Calculated properties

compound  space group  functional  result
V2CrRuN4  P3m1  SevenNet-0 (machine-learned potential)  unit cell volume (8 atoms) 71.73 Å³
MoNi2Si3  R3m  r²SCAN  volume of the conventional unit cell (hexagonal axes, 18 atoms) 245.0 Å³
tetragonal Li2Cu2O3  #141  GGA-PBEsol  volume of the conventional unit cell 326.1 Å³; number of formula units Z 4
Bi2Sb2Se3Te3  Cm  PET-OMAD-S+D3(BJ) (machine-learned potential)  unit cell volume (20 atoms) 563.5 Å³
AlB2-type BaGa2  #191  GGA-PBEsol  volume of the conventional unit cell (Z = 1) 83.30 Å³; volume per atom 27.77 Å³
trigonal Cu2MgTe2  #164  r2SCAN+rVV10  cell volume 107.4 Å³; number of atoms in the cell 5
trigonal Hf5TaNbC3  #156  GGA-PBEsol  unit-cell volume (Z = 1) 159.3 Å³
cubic NbCr3C4  #221  MACE-MPA-0 (machine-learned potential)  volume of the unit cell (Z = 1) 74.34 Å³
hexagonal ZnO  #194  PBE+D3(BJ)  unit cell volume (Z = 2) 57.10 Å³
tetragonal HfZrTi2Pd4Cu4In4  #121  r²SCAN  unit cell volume 524.1 Å³; number of atoms in the cell 32; volume per atom 16.38 Å³
rhombohedral Sc2Co4NiZn3  #166  r²SCAN  volume of the conventional unit cell (hexagonal axes, 30 atoms) 396.3 Å³
trigonal In4N3P  #156  MACE-MPA-0 (machine-learned potential)  cell volume 145.8 Å³; number of formula units Z 1; volume per atom 18.22 Å³
hexagonal ReRh3  #194  GGA-PBE  volume of the conventional unit cell 113.2 Å³; number of atoms in the cell 8
TiWGe4  F222  r²SCAN  conventional cell volume (24 atoms) 371.7 Å³; volume per atom 15.49 Å³
rhombohedral Cu3S2  #155  DFT-LDA  unit cell volume (hexagonal axes, 15 atoms) 212.4 Å³
tetragonal HgGaSeTe  #123  r²SCAN  unit cell volume (Z = 1) 98.92 Å³
tetragonal CdZnS2  #115  Stillinger-Weber (force field)  unit-cell volume (4 atoms) 88.62 Å³
monoclinic Cr2ZrS4  #12  r²SCAN  unit cell volume 260.3 Å³; number of formula units Z 2; volume per atom 18.59 Å³
tetragonal CrRu2Ni9  #123  SevenNet-l3i5 (machine-learned potential)  unit cell volume 135.3 Å³; number of formula units Z 1; volume per atom 11.27 Å³
cubic Lu3AlN  #221  r²SCAN  cell volume 97.85 Å³; number of atoms in the cell 5
rhombohedral Mg2Hg2ZnSe5  #160  PET-OMat-S (machine-learned potential)  conventional cell volume (hexagonal axes) 833.7 Å³; number of formula units Z 3; volume per atom 27.79 Å³
tetragonal Li2MgSnS4  #82  HSE  unit cell volume 355.3 Å³; number of formula units Z 2
tetragonal Ba2ZrS2Te2  #139  mBEEF  unit cell volume (Z = 2) 453.1 Å³
orthorhombic La2TiNbO7  #40  MACE-MPA-0 (machine-learned potential)  volume of the unit cell (Z = 4) 637.7 Å³